Simulation summary

## I6SnV2 [P-31m]
r2SCAN+rVV10 results
cell volume V: 318.3 Å³
number of atoms in the cell: 9

## Ti4GaN2 [P63/mmc]
DFT-r2SCAN results
cell volume V: 177.5 Å³
number of formula units Z: 2

## BGa3P3Sb [P3m1]
DFT-r2SCAN results
cell volume V: 159.6 Å³
number of atoms in the cell: 8

## In2Se3 [Cm]
optB86b-vdW results
cell volume V (40 atoms): 1048 Å³

## CdMgS2 [P4/mmm]
DFT (LDA) results
cell volume V: 72.58 Å³
number of formula units Z: 1
volume per atom: 18.15 Å³

## KLuTe2 [R-3m]
r2SCAN+rVV10 results
cell volume V (hexagonal axes): 404.9 Å³
number of atoms in the cell: 12

## dhcp aluminum
PET-OMAD-S (machine-learned potential) results
cell volume V (4 atoms): 64.96 Å³

## AlMo5Ti4 [P4/mmm]
PET-OMat-S (machine-learned potential) results
cell volume V: 158.1 Å³
number of formula units Z: 1
volume per atom: 15.81 Å³

## ZnTeO3 [Pnma]
DFT-r2SCAN results
cell volume V (Z = 4): 244.8 Å³

## O12Si5Ti [C2]
DFT-r2SCAN results
cell volume V (Z = 2): 480.2 Å³

## HfO12Y4Zr2 [P-1]
DFT-r2SCAN results
cell volume V: 250.5 Å³
number of formula units Z: 1

## Ba2Cu2O5 [Pbam]
DFT-r2SCAN results
cell volume V (18 atoms): 250.4 Å³

## rocksalt magnesium selenide [Fm-3m]
HSEsol results
cell volume V: 160.4 Å³
number of formula units Z: 4

## La4O4Pb3Sn [I4mm]
DFT-PBEsol results
cell volume V: 558.9 Å³
number of atoms in the cell: 24
volume per atom: 23.29 Å³

## gold [I4/mmm]
SevenNet-0 (machine-learned potential) results
cell volume V (2 atoms): 36.76 Å³
volume per atom: 18.38 Å³

## GaHNa [R-3m]
OFR2 results
cell volume V (hexagonal axes, 18 atoms): 297.7 Å³

## O6PbSrZr2 [P4/mmm]
DFT-PBEsol results
cell volume V: 141.7 Å³
number of formula units Z: 1

## Pb5S4Se [I4/mmm]
HISS results
cell volume V: 537.9 Å³
number of formula units Z: 2

## BGaNP [Pmc2_1]
DFT-PBEsol results
cell volume V (8 atoms): 93.63 Å³

## Co2PbPd5SSe [I4mm]
DFT-r2SCAN results
cell volume V: 311.6 Å³
number of atoms in the cell: 20

## W2SSe3 [P-6m2]
GFN1-xTB (tight binding) results
cell volume V: 220.0 Å³
number of formula units Z: 2

## wurtzite zinc sulfide
vdW-DF results
cell volume V: 86.90 Å³
number of formula units Z: 2

## half-Heusler TiNiSn [F-43m]
DFT-PBEsol results
cell volume V: 202.1 Å³
number of formula units Z: 4

## NiPt [Pm-3m]
EAM (force field) results
cell volume V: 24.63 Å³
number of atoms in the cell: 2

## K2LiSbI6 [R3]
r2SCAN+rVV10 results
cell volume V (hexagonal axes): 1187 Å³
number of formula units Z: 3

## Ag2HgSi [F-43m]
revTPSS results
cell volume V: 285.4 Å³
number of atoms in the cell: 16

## Mg2B [R3m]
DFT-r2SCAN results
cell volume V (hexagonal axes, Z = 6): 284.8 Å³

## AgAs2Ba2Cu [P-6m2]
SevenNet-0 (machine-learned potential) results
cell volume V: 163.9 Å³
number of formula units Z: 1
volume per atom: 27.32 Å³

## CaPb7 [Fm-3m]
DFT-r2SCAN results
cell volume V: 979.2 Å³
number of formula units Z: 4

## Tl2CrTiCl6 [C2/m]
DFT-r2SCAN results
cell volume V: 519.6 Å³
number of formula units Z: 2

## tin diselenide [Fdd2]
MACE-MPA-0 (machine-learned potential) results
cell volume V (Z = 8): 775.4 Å³

## IrVO4 [Cmcm]
DFT-r2SCAN results
cell volume V (Z = 4): 296.2 Å³
volume per atom: 12.34 Å³